DFT results

crystal & space group & case & theory & result & lab value \\
\hline
NbGaO$_4$ & I$\bar{4}$, #82 & - & HSE06+BSE & exciton binding energy (lowest direct state) 2.567 eV; energy of the first bright exciton 4.235 eV; n at 589 nm including e–h interaction 1.715 & - \\
ZrNa$_2$SeO$_6$ & R$\bar{3}$, #148 & (0001) biaxial strain, ε = +2% & HSE06+BSE & exciton binding energy (lowest direct state) 0.511 eV; n at 589 nm including e–h interaction 2.055 & - \\
SiBr$_4$ & I$\bar{4}$2m, #121 & - & HSE06+BSE & exciton binding energy (lowest direct state) 2.330 eV; energy of the first bright exciton 4.182 eV; n at 589 nm including e–h interaction 1.805 & - \\
ordered KI$_{0.25}$Cl$_{0.25}$Br$_{0.5}$ & I$\bar{4}$, #82 & (001) biaxial strain, ε = +2.25% & G0W0+BSE & exciton binding energy (lowest direct state) 1.286 eV; energy of the first bright exciton 5.539 eV; n at 589 nm including e–h interaction 1.533 & - \\
MgCN$_2$ & R$\bar{3}$m, #166 & - & G0W0+BSE & exciton binding energy (lowest direct state) 1.426 eV; n at 589 nm including e–h interaction 1.891 & - \\
SnH$_3$Cl & Cmc2$_1$, #36 & at 4 GPa & HSE06+BSE & exciton binding energy (lowest direct state) 0.471 eV; n at 589 nm including e–h interaction 2.130 & - \\
CsBrF2 & R-3m & +1.5% biaxial strain in the (0001) plane, other dimensions held & HSE06+BSE & exciton binding energy (lowest direct state) 3.164 eV; energy of the first bright exciton 3.516 eV & - \\
double perovskite TaAlSr$_2$O$_6$ & Fm$\bar{3}$m, #225 & at 2 GPa & HSE06+BSE & exciton binding energy (lowest direct state) 0.723 eV; n at 589 nm including e–h interaction 2.121 & - \\
Al2SeSCl2 & Pm & - & G0W0+BSE & exciton binding energy (lowest direct state) 0.540 eV; reflectance at 589 nm 11.04 %; index of refraction at 589 nm 1.995 & - \\
fluorite-type SrF$_2$ & - & initial structure: fluorite & HSE06+BSE & exciton binding energy (lowest direct state) 1.414 eV; energy of the first bright exciton 7.663 eV; n at 589 nm including e–h interaction 1.568 & refractive index = 1.438 (at 589 nm, 298 K) \\
HfRb$_2$ClBr$_5$ & I4mm, #107 & - & HSE06+BSE & exciton binding energy (lowest direct state) 1.302 eV; energy of the first bright exciton 3.342 eV; n at 589 nm including e–h interaction 2.042 & - \\
cristobalite-type GeO$_2$ & P4$_1$2$_1$2, #92 & (100) biaxial strain, ε = -1% & HSE06+BSE & exciton binding energy (lowest direct state) 0.880 eV; n at 589 nm including e–h interaction 1.794 & unstrained GeO2 (amorphous): refractive index = 1.607 (at 589 nm) \\